{"formula": "Ru₃OsSi₄", "sg": "#229", "case": "start: PBEsol", "xc": "G0W0 from PBEsol", "quasiparticle weight Z at the Fermi level by G0W0 from PBEsol": 0.74, "narrowing of the bands at the Fermi level by G0W0 from PBEsol [%]": -12, "occupied bandwidth by G0W0 from PBEsol [eV]": 13.75}